Simulation summary

Compound & Symmetry & Theory & Result \\
\hline
orthorhombic NbNiSi & Pnma & r2SCAN+rVV10 & volume of the unit cell (12 atoms) 159.7 Å³ \\
fergusonite LuNbO4 & - & DFT (r2SCAN) & unit cell volume (24 atoms) 284.6 Å³ \\
tetragonal LaBiAl2O6 & P42/mcm & DFT (PBEsol) & volume of the conventional unit cell (Z = 2) 216.1 Å³; volume per atom 10.80 Å³ \\
tetragonal Ce2BiAlO6 & P4/mmm & DFT (PBEsol) & conventional cell volume (10 atoms) 135.2 Å³ \\
tetragonal SrBaZr2O6 & P4/mmm & DFT (PBEsol) & volume of the unit cell 144.2 Å³; number of formula units Z 1 \\
HfScSi & Ima2 & PET-OMat-S (machine-learned potential) & conventional cell volume (Z = 4) 231.2 Å³ \\
cubic Ba3GaO & Pm-3m & r2SCAN+D4 & cell volume V (Z = 1) 158.4 Å³ \\
hexagonal Ga2O & P63mc & DFT (PBEsol) & unit-cell volume 95.54 Å³; number of formula units Z 2 \\
rhombohedral Hf3V2C4N & R3m & DFT (r2SCAN) & unit cell volume (hexagonal axes) 329.2 Å³; number of formula units Z 3; volume per atom 10.97 Å³ \\
Janus SnSSe & P3m1 & r2SCAN+D3(BJ)-ATM & volume of the conventional unit cell (Z = 1) 74.60 Å³ \\
hexagonal TaPdGe & P63mc & DFT (PBEsol) & cell volume V 93.60 Å³; number of formula units Z 2; volume per atom 15.60 Å³ \\
tetragonal CoPtNiAl3 & P4mm & DFT (r2SCAN) & unit cell volume 74.71 Å³; number of formula units Z 1 \\
tetragonal TaCo3 & I4/mmm & PET-OMat-S (machine-learned potential) & unit-cell volume 97.73 Å³; number of formula units Z 2 \\
tetragonal Ir3Ge & I4/mcm & DFT (r2SCAN) & conventional cell volume 229.4 Å³; number of formula units Z 4 \\
In2GaSb3 & P3m1 & DFT (r2SCAN) & unit-cell volume (Z = 1) 197.1 Å³; volume per atom 32.85 Å³ \\
LaReO4(CO3) & P21 & r2SCAN+rVV10 & volume of the conventional unit cell 296.2 Å³; number of atoms in the cell 20; volume per atom 14.81 Å³ \\
PuRhB4 & Pbam & DFT (r2SCAN) & unit cell volume (Z = 4) 247.2 Å³ \\
trigonal NaInSe2 & P-3m1 & PET-OMat-S (machine-learned potential) & conventional cell volume 100.5 Å³; number of atoms in the cell 4 \\
orthorhombic WMo & Cmmm & PET-OMAD-S (machine-learned potential) & unit cell volume 62.12 Å³; number of formula units Z 2 \\
tetragonal Sr3ZrHf2O9 & P4/mmm & DFT-LDA & unit cell volume (Z = 1) 203.3 Å³ \\
tetragonal CsNbO3 & I4/mmm & r2SCAN+rVV10 & cell volume V (Z = 8) 781.6 Å³ \\
trigonal Al2BAs3 & P3m1 & PBEsol+D3(BJ) & conventional cell volume (6 atoms) 116.0 Å³ \\
rhombohedral K4ZnBi2 & R-3m & DFT (PBEsol) & cell volume V (hexagonal axes, Z = 3) 917.0 Å³ \\
hexagonal WP & P-6m2 & DFT (PBEsol) & cell volume V 28.74 Å³; number of atoms in the cell 2 \\
trigonal HgInTeI & P3m1 & MACE-MPA-0+D3(BJ) (machine-learned potential) & volume of the unit cell 145.3 Å³; number of formula units Z 1 \\
tetragonal Au2CoSnS4 & I-42m & r2SCAN+rVV10 & cell volume 338.4 Å³; number of formula units Z 2; volume per atom 21.15 Å³ \\
orthorhombic InGaTe3 & Cmc21 & PET-MAD-S 1.6+D3(BJ) (machine-learned potential) & volume of the unit cell 635.9 Å³; number of atoms in the cell 20; volume per atom 31.80 Å³ \\
CuAlSiSe4 & I-4 & DFT (PBEsol) & unit cell volume 307.9 Å³; number of formula units Z 2 \\
rhombohedral CsBiF4 & R-3m & DFT (r2SCAN) & cell volume V (hexagonal axes) 356.6 Å³; number of formula units Z 3; volume per atom 19.81 Å³ \\
cubic Ni2GeO4 & Fd-3m & DFT (PBEsol) & unit-cell volume (56 atoms) 551.3 Å³ \\
orthorhombic NbS2 & Fmm2 & rev-vdW-DF2 & unit cell volume (Z = 4) 232.9 Å³ \\
Nb3Rh & Fm-3m & mBEEF & unit cell volume (Z = 4) 261.9 Å³ \\